Calculated properties

Bi₃I₃OS₂ (space group P31m) | r2SCAN+rVV10 | unit-cell volume: 281.5 Å³ | number of formula units Z: 1 | volume per atom: 31.28 Å³
N₂Sc₃ (space group R3̄m) | PET-OMat-S (machine-learned potential) | volume of the unit cell (hexagonal axes, 15 atoms): 215.7 Å³
Ba2ZnAs2 (space group Ibam) | PBE | unit cell volume: 622.2 Å³ | number of formula units Z: 4 | volume per atom: 31.11 Å³
Pd2AgCu3 (space group Fddd) | r2SCAN | volume of the unit cell (Z = 8): 655.1 Å³
Ti5Sn (space group Cmmm) | r2SCAN | volume of the unit cell (12 atoms): 213.5 Å³ | volume per atom: 17.80 Å³
HfIn₃Nb₂Ti₆ (space group Cmmm) | HSE06 | volume of the unit cell: 448.2 Å³ | number of formula units Z: 2
Y4CuAuZn2 (space group Pmm2) | PBEsol | cell volume V: 172.1 Å³ | number of atoms in the cell: 8
tantalum metal (space group Im3̄m) | PBE | cell volume V: 36.37 Å³ | number of atoms in the cell: 2